Compound  Symmetry  Method  Result
Os₂CuF₁₂  P-1, triclinic  r2SCAN+rVV10  formation energy relative to the convex hull 0.0 meV atom⁻¹; cohesive energy per atom 4.10 eV atom⁻¹; D_calc 5.91 g/cm³; formation energy with SOC -1.971 eV atom⁻¹
VYSr₂O₆  C2/m, monoclinic  r2SCAN  formation energy relative to the convex hull 117 meV atom⁻¹; cohesive energy per atom 6.13 eV atom⁻¹; D_calc 5.17 g/cm³